Simulation summary

formula  space group  case  method  remark  average electron effective mass [m_e]
trigonal TlMnScBr6  P-31c, #163  -  r2SCAN+U+rVV10  -  4.30
orthorhombic YHS2  Pmn21, #31  -  r2SCAN+D3(BJ)  -  1.39
triclinic Mg4AlGa3As4O4  P1, #1  -  optPBE-vdW  -  0.15
rhombohedral NaLiF2  R-3m, #166  -  r2SCAN meta-GGA  -  0.69
MgCdSn2Sb4  I-4  -  HISS  -  0.06
cubic MgTi4O8  F-43m, #216  -  r2SCAN+U  -  1.80
monoclinic Ba2(C2O4)2·7H2O  C2/c, #15  -  r2SCAN+rVV10  -  28.00
monoclinic C28H16N2  C2/c, #15  +3.6% shear strain between [010] and [001]  r2SCAN+D3(BJ)  doubtful  4.42